DFT results

Compound & Symmetry & Theory & E_above_hull [meV atom⁻¹] & Cohesive energy of the solid [eV/atom] & Electronic density of states at the Fermi level N(E$_{F}$) [per eV per atom] & Unenhanced Sommerfeld coefficient γ [mJ/(mol K²)] & ρ [g cm⁻³] & Formation energy with SOC [eV/atom] \\
\hline
Nb$_{5}$PdAu$_{4}$ & P4/mmm & r²SCAN & 68 & 5.16 & 0.73 & 17.2 & 13.19 & -0.201 \\